Within r2SCAN, ZrTi₂Se₄ in C2/m, #12 is found to have a Vzz at the Zr nucleus of -9.45 ×10²¹ V/m², an EFG asymmetry parameter η at the Zr site of 0.39, a magnitude of CQ(Zr) of 40.2 MHz, a highest NQR transition frequency for Zr of 11.7 MHz, a Vzz at the Ti nucleus of -2.62 ×10²¹ V/m² and an EFG asymmetry parameter η at the Ti site of 0.32.
Within r2SCAN, Na₂CdRhF₈ in Cmmm, #65 is found to have a Vzz at the Na nucleus of 0.50 ×10²¹ V/m², an EFG asymmetry parameter η at the Na site of 0.90, a magnitude of CQ(Na) of 1.27 MHz, a highest NQR transition frequency for Na of 0.714 MHz, a Vzz at the Cd nucleus of -21.6 ×10²¹ V/m² and an EFG asymmetry parameter η at the Cd site of 0.62.
Within r2SCAN, V₁₂NiSi₃ in Pmmm, #47 is found to have a Vzz at the Ni nucleus of -1.58 ×10²¹ V/m², an EFG asymmetry parameter η at the Ni site of 0.08, a magnitude of CQ(Ni) of 6.20 MHz and a highest NQR transition frequency for Ni of 3.10 MHz.
HgH2SeBr2 in Cmc21 was studied in r2SCAN+rVV10, where its Vzz at the H nucleus equals 1.37 ×10²¹ V/m², its EFG asymmetry parameter η at the H site equals 0.05, its magnitude of CQ(H) equals 0.095 MHz, its highest NQR transition frequency for H equals 0.072 MHz, its Vzz at the Se nucleus equals -21.2 ×10²¹ V/m² and its EFG asymmetry parameter η at the Se site equals 0.95.
Within r2SCAN, (NH4)2NaAlF6 in Fm-3m is found to have a Vzz at the Na nucleus of 0.00 ×10²¹ V/m², a Vzz at the Al nucleus of 0.00 ×10²¹ V/m², a Vzz at the N nucleus of 0.00 ×10²¹ V/m², a Vzz at the H nucleus of 3.22 ×10²¹ V/m², an EFG asymmetry parameter η at the H site of 0.00 and a magnitude of CQ(H) of 0.223 MHz.
BaPt₄Ga₄ in P4₂/nmc, #137 was studied in r2SCAN, where its Vzz at the Ba nucleus equals -7.52 ×10²¹ V/m², its EFG asymmetry parameter η at the Ba site equals 0.00, its magnitude of CQ(Ba) equals 42.9 MHz, its highest NQR transition frequency for Ba equals 21.5 MHz, its Vzz at the Ga nucleus equals 2.35 ×10²¹ V/m² and its EFG asymmetry parameter η at the Ga site equals 0.22.
Within r2SCAN, YCuGa in P6₃/mmc, #194 is found to have a Vzz at the Ga nucleus of 11.8 ×10²¹ V/m², an EFG asymmetry parameter η at the Ga site of 0.00, a magnitude of CQ(Ga) of 48.8 MHz and a highest NQR transition frequency for Ga of 24.4 MHz.
KAmGeS₄ in P2₁, #4 was studied in r2SCAN+rVV10, where its Vzz at the K nucleus equals 0.90 ×10²¹ V/m², its EFG asymmetry parameter η at the K site equals 0.26, its magnitude of CQ(K) equals 1.31 MHz, its highest NQR transition frequency for K equals 0.660 MHz, its Vzz at the Ge nucleus equals -2.67 ×10²¹ V/m² and its EFG asymmetry parameter η at the Ge site equals 0.61.
La₆Mg₂₃Bi in Fm3̄m, #225 was studied in r2SCAN, where its Vzz at the La nucleus equals 1.00 ×10²¹ V/m², its EFG asymmetry parameter η at the La site equals 0.00, its magnitude of CQ(La) equals 4.99 MHz, its highest NQR transition frequency for La equals 1.07 MHz and its Vzz at the Bi nucleus equals 0.00 ×10²¹ V/m².
ZrAt2Cl in Cmcm was studied in r2SCAN+rVV10, where its Vzz at the Zr nucleus equals -11.2 ×10²¹ V/m², its EFG asymmetry parameter η at the Zr site equals 0.49, its magnitude of CQ(Zr) equals 47.5 MHz, its highest NQR transition frequency for Zr equals 13.7 MHz, its Vzz at the At nucleus equals 45.6 ×10²¹ V/m² and its EFG asymmetry parameter η at the At site equals 0.85.
Within r2SCAN+rVV10, RbCaZnI₅ in C2/c, #15 is found to have a Vzz at the Rb nucleus of 3.53 ×10²¹ V/m², an EFG asymmetry parameter η at the Rb site of 0.25, a magnitude of CQ(Rb) of 11.4 MHz, a highest NQR transition frequency for Rb of 5.75 MHz, a Vzz at the Ca nucleus of -2.38 ×10²¹ V/m² and an EFG asymmetry parameter η at the Ca site of 0.27.
Tl₂AlF₅ in Cmcm, #63 was studied in r2SCAN, where its Vzz at the Tl nucleus equals 6.97 ×10²¹ V/m², its EFG asymmetry parameter η at the Tl site equals 0.25, its Vzz at the Al nucleus equals 2.54 ×10²¹ V/m², its EFG asymmetry parameter η at the Al site equals 0.00, its magnitude of CQ(Al) equals 8.99 MHz and its highest NQR transition frequency for Al equals 2.70 MHz.
Within r2SCAN, BaNi2Ir in R3m is found to have a Vzz at the Ba nucleus of -17.9 ×10²¹ V/m², an EFG asymmetry parameter η at the Ba site of 0.00, a magnitude of CQ(Ba) of 102 MHz and a highest NQR transition frequency for Ba of 51.2 MHz.
Within r2SCAN, Mg₃AuIn in Pm3̄m, #221 is found to have a Vzz at the In nucleus of -9.06 ×10²¹ V/m², an EFG asymmetry parameter η at the In site of 0.00, a magnitude of CQ(In) of 169 MHz and a highest NQR transition frequency for In of 28.2 MHz.
Within r2SCAN, Sr2CaCu in Cmcm is found to have a Vzz at the Sr nucleus of -1.40 ×10²¹ V/m², an EFG asymmetry parameter η at the Sr site of 0.58, a magnitude of CQ(Sr) of 10.3 MHz, a highest NQR transition frequency for Sr of 1.68 MHz, a Vzz at the Ca nucleus of 1.17 ×10²¹ V/m² and an EFG asymmetry parameter η at the Ca site of 0.03.
Sr₂Pd₄PtSb₃ in P4̄m2, #115 was studied in r2SCAN, where its Vzz at the Sr nucleus equals -0.99 ×10²¹ V/m², its EFG asymmetry parameter η at the Sr site equals 0.35, its magnitude of CQ(Sr) equals 7.29 MHz and its highest NQR transition frequency for Sr equals 1.20 MHz.
Within r2SCAN+rVV10, C₁₆H₁₆N₂O₅S in P2₁, #4 is found to have a Vzz at the S nucleus of 5.24 ×10²¹ V/m², an EFG asymmetry parameter η at the S site of 0.26, a magnitude of CQ(S) of 8.79 MHz and a highest NQR transition frequency for S of 4.45 MHz.
Ga2TiF6 in C2/m was studied in r2SCAN+U+rVV10, where its Vzz at the Ga nucleus equals -5.16 ×10²¹ V/m², its EFG asymmetry parameter η at the Ga site equals 0.40, its magnitude of CQ(Ga) equals 21.3 MHz, its highest NQR transition frequency for Ga equals 10.9 MHz, its Vzz at the Ti nucleus equals -2.09 ×10²¹ V/m² and its EFG asymmetry parameter η at the Ti site equals 0.72.
Within r2SCAN, Ni₂IrZn in Cmmm, #65 is found to have a Vzz at the Ni nucleus of -2.10 ×10²¹ V/m², an EFG asymmetry parameter η at the Ni site of 0.65, a magnitude of CQ(Ni) of 8.24 MHz, a highest NQR transition frequency for Ni of 4.40 MHz, a Vzz at the Zn nucleus of -4.32 ×10²¹ V/m² and an EFG asymmetry parameter η at the Zn site of 0.94.
Within r2SCAN+rVV10, C₁₀H₈I₂N₂O₂Pb in C2/c, #15 is found to have a Vzz at the O nucleus of 25.8 ×10²¹ V/m², an EFG asymmetry parameter η at the O site of 0.50, a magnitude of CQ(O) of 16.0 MHz, a highest NQR transition frequency for O of 4.59 MHz, a Vzz at the I nucleus of -15.9 ×10²¹ V/m² and an EFG asymmetry parameter η at the I site of 0.75.
HfIrAu in I4mm, #107 was studied in r2SCAN, where its Vzz at the Hf nucleus equals 7.29 ×10²¹ V/m², its EFG asymmetry parameter η at the Hf site equals 0.00, its magnitude of CQ(Hf) equals 594 MHz and its highest NQR transition frequency for Hf equals 127 MHz.
Within r2SCAN, TlLa₂NpO₈ in P2/m, #10 is found to have a Vzz at the Tl nucleus of -91.5 ×10²¹ V/m², an EFG asymmetry parameter η at the Tl site of 0.17, a Vzz at the La nucleus of 7.47 ×10²¹ V/m², an EFG asymmetry parameter η at the La site of 0.58, a magnitude of CQ(La) of 37.2 MHz and a highest NQR transition frequency for La of 7.69 MHz.
Na₂TiTe₃O₁₂ in C2/m, #12 was studied in r2SCAN, where its Vzz at the Na nucleus equals 2.04 ×10²¹ V/m², its EFG asymmetry parameter η at the Na site equals 0.19, its magnitude of CQ(Na) equals 5.13 MHz, its highest NQR transition frequency for Na equals 2.58 MHz, its Vzz at the Ti nucleus equals 2.00 ×10²¹ V/m² and its EFG asymmetry parameter η at the Ti site equals 0.80.
La₅IrAu₂N in Cmc2₁, #36 was studied in r2SCAN, where its Vzz at the N nucleus equals 1.50 ×10²¹ V/m², its EFG asymmetry parameter η at the N site equals 0.53, its magnitude of CQ(N) equals 0.740 MHz and its highest NQR transition frequency for N equals 0.652 MHz.
Within r2SCAN+rVV10, C₁₂H₁₆Br₂CuN₄O₂ in P1̄, #2 is found to have a Vzz at the Cu nucleus of -8.89 ×10²¹ V/m², an EFG asymmetry parameter η at the Cu site of 0.03, a magnitude of CQ(Cu) of 47.3 MHz, a highest NQR transition frequency for Cu of 23.6 MHz, a Vzz at the O nucleus of 16.3 ×10²¹ V/m² and an EFG asymmetry parameter η at the O site of 0.58.
ZnSn4Sb5 in R3m was studied in r2SCAN+rVV10, where its Vzz at the Zn nucleus equals 7.71 ×10²¹ V/m², its EFG asymmetry parameter η at the Zn site equals 0.00, its magnitude of CQ(Zn) equals 22.8 MHz and its highest NQR transition frequency for Zn equals 6.83 MHz.
Within r2SCAN+rVV10, Li₂LaYTe₄ in P2/m, #10 is found to have a Vzz at the La nucleus of 1.01 ×10²¹ V/m², an EFG asymmetry parameter η at the La site of 0.57, a magnitude of CQ(La) of 5.04 MHz, a highest NQR transition frequency for La of 1.04 MHz, a Vzz at the Y nucleus of -0.59 ×10²¹ V/m² and an EFG asymmetry parameter η at the Y site of 0.33.
Mg2PdSi2 in C2/m was studied in r2SCAN, where its Vzz at the Pd nucleus equals 5.47 ×10²¹ V/m², its EFG asymmetry parameter η at the Pd site equals 0.69, its magnitude of CQ(Pd) equals 87.2 MHz and its highest NQR transition frequency for Pd equals 24.3 MHz.
stannite-type CuZn₂GaSe₄ was studied in r2SCAN, where its Vzz at the Se nucleus equals 13.2 ×10²¹ V/m² and its EFG asymmetry parameter η at the Se site equals 0.56.
Within r2SCAN+rVV10, SrHAt in P4/nmm is found to have a Vzz at the Sr nucleus of 3.57 ×10²¹ V/m², an EFG asymmetry parameter η at the Sr site of 0.00, a magnitude of CQ(Sr) of 26.3 MHz, a highest NQR transition frequency for Sr of 4.38 MHz, a Vzz at the H nucleus of -0.066 ×10²¹ V/m² and an EFG asymmetry parameter η at the H site of 0.00.
Fe₆NiPd₅ in Immm, #71 was studied in r2SCAN, where its Vzz at the Ni nucleus equals 0.45 ×10²¹ V/m², its EFG asymmetry parameter η at the Ni site equals 0.68, its magnitude of CQ(Ni) equals 1.75 MHz and its highest NQR transition frequency for Ni equals 0.937 MHz.
Within r2SCAN, Ca5Sn3O in I4/mcm is found to have a Vzz at the O nucleus of -0.15 ×10²¹ V/m², an EFG asymmetry parameter η at the O site of 0.00, a magnitude of CQ(O) of 0.093 MHz and a highest NQR transition frequency for O of 0.028 MHz.